r²SCAN+D3(BJ)-ATM run on Zn2As3Br [C2/c] finished: lowest optical phonon at the zone centre (negative if imaginary) = 52.46 cm⁻¹, mean electronic relative permittivity = 9.159, long-wavelength refractive index (mean over directions) = 3.026
SevenNet-l3i5 (machine-learned potential) run on Fe2Al [I4/mcm] finished: lowest optical phonon at the zone centre (negative if imaginary) = -129.1 cm⁻¹